Computed values

1. m-ZrO2, complex of a substitutional magnesium impurity at the zirconium site and a substitutional calcium impurity at the zirconium site: PBE0 binding energy (positive if they attract) (Ca_Zr(-2) + Mg_Zr(-2) → Ca_Zr–Mg_Zr(-4)) -0.57 eV
2. zinc blende GaAs, complex of a substitutional oxygen impurity at the arsenic site and an arsenic antisite on the gallium site: r2SCAN binding energy (positive if they attract) (As_Ga(0) + O_As(+1) → As_Ga–O_As(+1)) 1.96 eV
3. alpha-quartz SiO2 in P3221, C on Si's site next to F on O's site: HSE06 binding energy (positive if they attract) (Fermi level at the valence band's top) 1.31 eV, binding energy (positive if they attract) (Fermi level at mid-gap) 2.11 eV
4. HfO2 in Pca21, Al on Hf's site next to Ta on Hf's site: HSE06 (remark: some electrons of Al_Hf–Ta_Hf(-8) may be the host's own; Al_Hf–Ta_Hf(-8) may not be converged; some electrons of Ta_Hf(-5) may be the host's own; Ta_Hf(-5) may not be converged) binding energy (positive if they attract) (Al_Hf(-1) + Ta_Hf(-5) + 2 e⁻ → Al_Hf–Ta_Hf(-8)) -0.05 eV
5. diamond (C), complex of interstitial hydrogen and a beryllium substitutional: r2SCAN binding energy (positive if they attract) (Be_C(-1) + H_i(+1) → Be_C–H_i(0)) 3.67 eV, binding energy (positive if they attract) (Be_C(-1) + H_i(0) → Be_C–H_i(-1)) 4.20 eV
6. corundum (Al2O3), complex of a substitutional lanthanum impurity at the aluminum site and a substitutional hafnium impurity at the aluminum site: PBE0 (remark: Hf_Al–La_Al(+3) may not be converged) binding energy (positive if they attract) (Hf_Al(+1) + La_Al(+2) → Hf_Al–La_Al(+3)) -0.21 eV
7. monoclinic InGaZnO4 in #10, complex of interstitial fluorine and a substitutional aluminum impurity at the zinc site, ordered arrangement of the alloy atoms: r2SCAN (remark: the host may rearrange around Al_Zn–F_i(+1); F_i can rearrange into a lower defect) binding energy (positive if they attract) (Al_Zn(+1) + F_i(0) → Al_Zn–F_i(+1)) 0.38 eV
8. orthorhombic Si2N2O in #36, complex of a vacant oxygen site and a substitutional boron impurity at the silicon site: HSE06 binding energy (positive if they attract) (Fermi level at the valence band's top) 2.85 eV, binding energy (positive if they attract) (Fermi level at mid-gap) 0.75 eV, binding energy (positive if they attract) (Fermi level at the conduction band's bottom) -1.06 eV, binding energy (positive if they attract) (between neutral defects) 2.96 eV